DFT results

ordered Cd0.25Zn0.75S (#160), at 0.5 gigapascals
functional: Stillinger-Weber (force field)
mean atomic volume: 20.8 A^3/atom

PtPO2F6 (#65)
functional: r2SCAN+D3(BJ)
mean atomic volume: 12.7 A^3/atom

MgAgZnAl2 (I4mm)
functional: r²SCAN
mean atomic volume: 18.1 A^3/atom

Ru7Hf4Ge6 (#229)
functional: r²SCAN
mean atomic volume: 15.7 A^3/atom

InRu3Zr2 (#123)
functional: r²SCAN
mean atomic volume: 17.0 A^3/atom

Ag5Hf (#123), (001) in-plane biaxial strain of -1%
functional: HSEsol
mean atomic volume: 17.5 A^3/atom

Eu2CaSbO6 (#14)
functional: r²SCAN
mean atomic volume: 13.7 A^3/atom

AgCuCdSnSe4 (I-4)
functional: MACE-MPA-0 (machine-learned potential)
mean atomic volume: 27.2 A^3/atom

SrCr2Se4O12 (#10)
functional: r2SCAN+U
mean atomic volume: 14.1 A^3/atom

Ta5BaO8 (#83)
functional: r²SCAN
mean atomic volume: 12.8 A^3/atom

CdBeGe2P4 (#82)
functional: r2SCANh
mean atomic volume: 19.8 A^3/atom

Cu3Pd5 (#193)
functional: r²SCAN
mean atomic volume: 14.1 A^3/atom

TaZrN (#129)
functional: GGA-PBEsol
mean atomic volume: 14.2 A^3/atom

BiIn2Ni6Sb (#187)
functional: r²SCAN
mean atomic volume: 15.8 A^3/atom

V6Ti2Zr (#12)
functional: SOGGA11
mean atomic volume: 16.0 A^3/atom

NaLa2FeO6 (P21/c)
functional: r2SCAN+rVV10
mean atomic volume: 12.2 A^3/atom

BeZn2Te3 (P3m1)
functional: r²SCAN
mean atomic volume: 26.6 A^3/atom

ordered UGe1.5Si1.5 (#47)
functional: r²SCAN
mean atomic volume: 17.6 A^3/atom

PtNb2 (#129)
functional: rev-vdW-DF2
mean atomic volume: 17.3 A^3/atom

Ba4ClF7 (#6)
functional: HSE
mean atomic volume: 21.1 A^3/atom

InAuHf (#216), (001) in-plane biaxial strain of +1%
functional: r²SCAN
mean atomic volume: 22.3 A^3/atom

CdSrBa2S4 (#10)
functional: MS-B86bl
mean atomic volume: 29.0 A^3/atom

AgF3 (#204)
functional: r²SCAN
mean atomic volume: 15.8 A^3/atom

V6O7F5 (#1)
functional: r2SCAN+U
mean atomic volume: 10.7 A^3/atom